Calculated properties

compound & symmetry & case & method & remark & top zone-centre optical mode [1/cm] \\
\hline
VNi3 & Pmmn & - & DFT-PBEsol & without LO-TO splitting & 296 \\
LaNiO₂ & #123 & (100) in-plane biaxial strain of -3% & WC & without LO-TO splitting & 667 \\
ReO3-type titanium(III) fluoride & - & - & SevenNet-l3i5 (machine-learned potential) & without LO-TO splitting & 397 \\
Ni₅Ag & #123 & in the Pd₅Ag lattice & DFT-r2SCAN & doubtful: a control may not isolate what it is meant to, or may not be quite as described; without LO-TO splitting & 203 \\
Hg₂SO₄ (mercury(I) sulfate) & #13 & - & r2SCAN+rVV10 & without LO-TO splitting & 1184 \\
RbHI2 & I4/mcm & on the lattice of CsHI2 & DFT-r2SCAN & without LO-TO splitting & 718 \\
NiNb & #11 & - & DFT-HSE06 & without LO-TO splitting & 263 \\
B₃AlP₃As & #25 & - & GFN1-xTB (tight binding) & without LO-TO splitting & 710 \\
SiGe₉ & #119 & under uniaxial strain of -0.8% in the [110] direction & DFT (LDA) & without LO-TO splitting & 402 \\
MgY₂Ag & #123 & - & PET-OMat-S (machine-learned potential) & without LO-TO splitting & 220 \\
Sr₂ZnCd₃Sn₂Si₂ & #5 & in the Sr₂ZnCd₃Ge₂Si₂ lattice & DFT-PBEsol & without LO-TO splitting & 367 \\
MoIr & #123 & - & HISS & without LO-TO splitting & 177 \\